Computed values

We ran HSE06 on the (1 1 0) surface of Nb5CrMn4 (space group P4/mmm) (film thickness 8.6 Å) and found that its density of states within about 0.2 eV of the Fermi level is 0.576 states/eV per atom, its spin polarisation near the Fermi level is -26.27 % and its largest spin moment on one atom is 3.659 μB.
We ran r2SCAN on Li3InF6 (space group P21/c) and found that its energy above hull is 43 meV/atom, its cohesive energy is 4.24 eV/atom and its density is 3.90 g/cm³.
When BaTiGe2O7 (space group C2) is calculated with r2SCAN, the highest phonon frequency is 894 cm-1, the highest longitudinal phonon frequency at gamma is 879 cm-1, the mean phonon frequency is 375 cm-1, the Debye temperature of the mean phonon frequency is 719 K, the widest phonon gap is 78 cm-1 and the zero point energy is 69.7 meV/atom.
We ran r2SCAN+rVV10 with HSE06 band edges on CsSnSe3 (space group P-1) and found that its n type limit below conduction band is -0.15 eV.
When K2LiUSe4 (space group P2/m) is calculated with r2SCAN+rVV10, the distance to the next valence band of its spin is 0.00 eV.
We ran a dielectric-dependent hybrid with spin–orbit coupling on the junction between K0.5Ag0.5NbO3 and lanthanum scandate on a (001) LaScO3 substrate and found that its hole barrier from the first layer into the second is 0.451 eV, its calculated first layer's gap is 2.694 eV and its calculated second layer's gap is 6.168 eV.
When monoclinic CaGe2O5 is calculated with HSE06, the shortest distance from Ca to its first shell of neighbours is 2.288 Å and the longest distance from Ca to its first shell of neighbours is 2.500 Å.
We ran r2SCAN on Eu2SiO3Cl2 (space group I4/m) and found that its mean electron effective mass is 0.53 electron masses.